DFT results

compound; space group; method; unit cell volume [Å³]; number of formula units Z; volume per atom [Å³]
Sc2FeGa4Ge2; I4/mmm; HSE06; 306.8; 2; 17.04